Calculated properties

## orthorhombic NiGe (Pnma), (010) surface, 6.9 Å film
SevenNet-l3i5 (machine-learned potential) results
E_surf: 1.2 J m-2

## Li5CuO4 (No. 2), (100) facet, 13.2 Å film
PBEsol results
E_surf: 0.6 J m-2

## CuHgTe2 (No. 122), (103) facet
r2SCAN+rVV10 results
E_surf: 0.4 J m-2

## orthorhombic SrSnO3 (Pnma), (001) surface, 8.6 Å film
rigid-ion Morse (force field) results
E_surf: 1.7 J m-2

## Sc4PdZn3 (No. 229), (110) facet
r2SCAN results
E_surf: 1.4 J m-2

## ScHf2NbCo8 (R3m), (11-23) surface
r2SCAN results
E_surf: 2.5 J m-2

## Ni3In (Pm-3m), (311) surface, 6.7 Å film
HSE06 results
remark: doubtful: it includes the strain energy of another functional's geometry
E_surf: 1.3 J m-2

## scheelite SrWO4, (101) facet, top layer Sr, then O
r2SCAN results
E_surf: 0.7 J m-2

## CsKSiH6 (No. 216), (110) facet, 11.4 Å film
PET-OMat-S (machine-learned potential) results
E_surf: 0.1 J m-2

## Pd3B (No. 62), (021) facet
r2SCAN results
E_surf: 1.6 J m-2

## Sn6SiO8 (No. 186), (10-10) facet, top layer Sn, then O
r2SCAN results
E_surf: 0.2 J m-2

## Sc3HfO4 (Cmmm), (201) surface
r2SCAN results
remark: perhaps lowered by a distortion
E_surf: 0.8 J m-2

## CrO2 (No. 62), (001) facet, top layer 2 O, then Cr
r2SCAN results
E_surf: 0.8 J m-2

## TmMn4Si2 (No. 136), (110) facet
r2SCAN results
E_surf: 1.8 J m-2

## ZnPt(CN)4 (No. 132), (111) facet, top layer a half-occupied layer of Pt, then ZnCN
r2SCAN results
E_surf: 0.7 J m-2

## SbAlTe3 (No. 11), (010) facet, 8.1 Å film
HSE12s results
remark: doubtful: it includes the strain energy of another functional's geometry
E_surf: 0.1 J m-2

## ScNi4Si (No. 65), (110) facet, no spin
r2SCAN results
E_surf: 2.1 J m-2

## SrPdSi (P213), (001) surface, 13.0 Å film
SCAN+rVV10 results
remark: doubtful: it includes the strain energy of another functional's geometry
E_surf: 1.3 J m-2

## SrPtAs (No. 194), (0001) facet, top layer a half-occupied layer of Sr, then PtAs
r2SCAN results
E_surf: 1.1 J m-2

## Mg3HgTe4 (I-42m), (001) surface
r2SCAN+rVV10 results
E_surf: 0.4 J m-2

## YTi3TaN5 (No. 59), (010) facet
PBEsol results
E_surf: 1.7 J m-2

## ThHf2O6 (No. 12), (10-1) facet
r2SCAN results
E_surf: 1.0 J m-2

## PN5S3F2 (No. 160), (40-41) facet
r2SCAN+rVV10 results
E_surf: 0.1 J m-2

## Cu2ZnSiTe2S2 (No. 5), (12-1) facet
r2SCAN results
E_surf: 0.4 J m-2